Bi2GeO5 (Cmc21) by HSE06 with spin-orbit coupling where it matters, at 300 K → conduction-band DOS effective mass from HSE06 0.60 mₑ